Computed values

| crystal | symmetry | theory | cell volume V [Å³] | number of atoms in the cell |
|---|---|---|---|---|
| L10 PdPt | - | LAK | 32.15 | 2 |
| MnVBO4 | Pnma | r2SCAN+U | 276.9 | 28 |